Calculated properties

PBE+D3(BJ) run on In₂AlP₃ (P3m1) finished: unit cell volume (6 atoms) = 142.7 Å³
r2SCAN+U run on Rb₂AgPuBr₆ (P2₁/c) finished: unit cell volume = 699.6 Å³, number of atoms in the cell = 20
HSE06 run on ThOF₂ (P6₃/mmc) finished: unit cell volume = 103.4 Å³, number of atoms in the cell = 8
GFN1-xTB (tight binding) run on Nb7Pt (P4/mmm) finished: unit cell volume = 146.6 Å³, number of formula units Z = 1
PBE run on MgV2O6 (C2/m) finished: unit cell volume = 247.6 Å³, number of atoms in the cell = 18
HSE12s run on InAgCu₂Sn₈ (I4/mmm) finished: unit cell volume = 608.3 Å³, number of atoms in the cell = 24
PBEsol run on SrCaGa (P4/nmm) finished: unit cell volume (Z = 2) = 195.5 Å³
HSE06 run on LuAsO3 (R3m) finished: unit cell volume (hexagonal axes) = 250.3 Å³, number of formula units Z = 3
GFN1-xTB (tight binding) run on TaSi₄C₅ (Imm2) finished: unit cell volume (Z = 2) = 235.7 Å³
r2SCAN run on NaCaTiTaO₆ (Pc) finished: unit cell volume = 228.6 Å³, number of atoms in the cell = 20
r2SCAN run on Y2MgAg3 (P-3m1) finished: unit cell volume = 132.9 Å³, number of formula units Z = 1
r2SCAN+rVV10 run on monoclinic Ga₂Se₃ finished: unit cell volume = 492.2 Å³, number of formula units Z = 4, volume per atom = 24.61 Å³
PBEsol run on WCo4Cu (F-43m) finished: unit cell volume (24 atoms) = 266.3 Å³
PBEsol run on Zr₃Ni₄SiGe₃ (Imm2) finished: unit cell volume (22 atoms) = 320.1 Å³
HSE06 run on Ru₃As₂ (P3̄m1) finished: unit cell volume (5 atoms) = 74.73 Å³
r2SCAN run on HfAu₂ (I4/mmm) finished: unit cell volume (Z = 2) = 110.1 Å³